Ag2CdSiS4 in I-42m, tetragonal by DFT (r2SCAN) -> strongest infrared line 474 cm-1, strongest infrared line's intensity 1307 km/mol, total infrared intensity 2576 km/mol, highest polar longitudinal frequency 532 cm-1
SrCaAs2O7 in P-1, triclinic by DFT (r2SCAN) -> strongest infrared line 750 cm-1, strongest infrared line's intensity 723 km/mol, total infrared intensity 5727 km/mol, highest polar longitudinal frequency 954 cm-1
RbUO2(NO3)3 in R-3c by DFT (r2SCAN) -> strongest infrared line 1538 cm-1, strongest infrared line's intensity 3068 km/mol, total infrared intensity 6695 km/mol, highest polar longitudinal frequency 1581 cm-1
cubic SrHfO3 in Pm-3m by DFT (r2SCAN) -> strongest infrared line 589 cm-1, strongest infrared line's intensity 2508 km/mol, total infrared intensity 5754 km/mol, highest polar longitudinal frequency 758 cm-1
ZnGeSe2 in P3m1, trigonal by r2SCAN+rVV10 and r2SCAN -> strongest infrared line 149 cm-1, strongest infrared line's intensity 715 km/mol, total infrared intensity 1309 km/mol, highest polar longitudinal frequency 245 cm-1
Li2CdGeS4 in Pmn21 by DFT (r2SCAN) -> strongest infrared line 356 cm-1, strongest infrared line's intensity 463 km/mol, total infrared intensity 2585 km/mol, highest polar longitudinal frequency 438 cm-1
Cs2MnV2O6Br2 in Cmm2, orthorhombic by r2SCAN+U and HSE06 -> strongest infrared line 690 cm-1, strongest infrared line's intensity 3280 km/mol, total infrared intensity 8363 km/mol, highest polar longitudinal frequency 1020 cm-1
cubic perovskite RbPdF3 by r2SCAN and HSE06 -> strongest infrared line 431 cm-1, strongest infrared line's intensity 950 km/mol, total infrared intensity 1176 km/mol, highest polar longitudinal frequency 504 cm-1
BaTe3O8 in C2/c by DFT (r2SCAN) -> strongest infrared line 278 cm-1, strongest infrared line's intensity 1237 km/mol, total infrared intensity 9679 km/mol, highest polar longitudinal frequency 779 cm-1
NaCdVO4 in Cmcm, orthorhombic by DFT (r2SCAN) -> strongest infrared line 736 cm-1, strongest infrared line's intensity 1394 km/mol, total infrared intensity 4574 km/mol, highest polar longitudinal frequency 960 cm-1
MnVSbO6 in Pbcn, orthorhombic by r2SCAN+U and HSE06 -> strongest infrared line 771 cm-1, strongest infrared line's intensity 1049 km/mol, total infrared intensity 8481 km/mol, highest polar longitudinal frequency 877 cm-1
ThTe3 in P21/m, monoclinic by r2SCAN+rVV10 and r2SCAN -> strongest infrared line 120 cm-1, strongest infrared line's intensity 203 km/mol, total infrared intensity 385 km/mol, highest polar longitudinal frequency 190 cm-1
Tl2B12H12 in Fm-3, cubic by DFT (r2SCAN) -> strongest infrared line 2535 cm-1, strongest infrared line's intensity 4530 km/mol, total infrared intensity 5850 km/mol, highest polar longitudinal frequency 2551 cm-1
Al2AsP in I-42d by DFT (r2SCAN) -> strongest infrared line 426 cm-1, strongest infrared line's intensity 746 km/mol, total infrared intensity 1753 km/mol, highest polar longitudinal frequency 468 cm-1
Sr2VO4Cl in Pbcm, orthorhombic by DFT (r2SCAN) -> strongest infrared line 815 cm-1, strongest infrared line's intensity 989 km/mol, total infrared intensity 4171 km/mol, highest polar longitudinal frequency 916 cm-1
SrSO3 in P21/m, monoclinic by DFT (r2SCAN) -> strongest infrared line 907 cm-1, strongest infrared line's intensity 796 km/mol, total infrared intensity 2503 km/mol, highest polar longitudinal frequency 1028 cm-1
Ag2TeO3 in P21/c, monoclinic by DFT (r2SCAN) -> strongest infrared line 600 cm-1, strongest infrared line's intensity 898 km/mol, total infrared intensity 2914 km/mol, highest polar longitudinal frequency 699 cm-1
BaHo2PdO5 in P4/mbm by DFT (r2SCAN) -> strongest infrared line 608 cm-1, strongest infrared line's intensity 1377 km/mol, total infrared intensity 6809 km/mol, highest polar longitudinal frequency 713 cm-1
SrCu2(BO3)2 in I-42m by r2SCAN and HSE06 -> strongest infrared line 1332 cm-1, strongest infrared line's intensity 3524 km/mol, total infrared intensity 7095 km/mol, highest polar longitudinal frequency 1424 cm-1
CsCoCl3·2H2O in Pcca by r2SCAN+U and HSE06 -> strongest infrared line 3446 cm-1, strongest infrared line's intensity 2534 km/mol, total infrared intensity 7246 km/mol, highest polar longitudinal frequency 3549 cm-1
wolframite-type FeVO4 in P2/c by r2SCAN+U and HSE06 -> strongest infrared line 449 cm-1, strongest infrared line's intensity 2502 km/mol, total infrared intensity 11526 km/mol, highest polar longitudinal frequency 885 cm-1
PbVO3Cl in Pnma by r2SCAN+rVV10 and r2SCAN -> strongest infrared line 313 cm-1, strongest infrared line's intensity 2039 km/mol, total infrared intensity 5483 km/mol, highest polar longitudinal frequency 1012 cm-1
HfTi3O8 in P-1 by DFT (r2SCAN) -> strongest infrared line 372 cm-1, strongest infrared line's intensity 3286 km/mol, total infrared intensity 18612 km/mol, highest polar longitudinal frequency 842 cm-1
γ-In2Se3 by r2SCAN+rVV10 and r2SCAN -> strongest infrared line 209 cm-1, strongest infrared line's intensity 219 km/mol, total infrared intensity 945 km/mol, highest polar longitudinal frequency 241 cm-1
PbV2O6 in C2/m, monoclinic by r2SCAN+rVV10 and r2SCAN -> strongest infrared line 796 cm-1, strongest infrared line's intensity 2651 km/mol, total infrared intensity 11211 km/mol, highest polar longitudinal frequency 1021 cm-1
NbCl4 in C2/m, monoclinic by r2SCAN+rVV10 and r2SCAN -> strongest infrared line 392 cm-1, strongest infrared line's intensity 415 km/mol, total infrared intensity 922 km/mol, highest polar longitudinal frequency 444 cm-1
Cs3Re3S4I4 in Fm-3m by r2SCAN+rVV10 and r2SCAN -> strongest infrared line 402 cm-1, strongest infrared line's intensity 128 km/mol, total infrared intensity 429 km/mol, highest polar longitudinal frequency 403 cm-1
BaSn3S4 in Pm, monoclinic by r2SCAN+rVV10 and r2SCAN -> strongest infrared line 169 cm-1, strongest infrared line's intensity 1492 km/mol, total infrared intensity 4529 km/mol, highest polar longitudinal frequency 326 cm-1
Sr2CuFeO3S in P4/nmm, tetragonal by r2SCAN and PBEsol+U -> strongest infrared line 301 cm-1, strongest infrared line's intensity 2036 km/mol, total infrared intensity 5566 km/mol, highest polar longitudinal frequency 663 cm-1
CuMg3O4 in Cmmm by r2SCAN and HSE06 -> strongest infrared line 450 cm-1, strongest infrared line's intensity 1320 km/mol, total infrared intensity 4873 km/mol, highest polar longitudinal frequency 733 cm-1
Sr4MnTiO8 in Cmmm, orthorhombic by r2SCAN+U and HSE06 -> strongest infrared line 384 cm-1, strongest infrared line's intensity 3633 km/mol, total infrared intensity 17979 km/mol, highest polar longitudinal frequency 750 cm-1
Rb2LiVO4 in Cmc21 by DFT (r2SCAN) -> strongest infrared line 823 cm-1, strongest infrared line's intensity 997 km/mol, total infrared intensity 3673 km/mol, highest polar longitudinal frequency 907 cm-1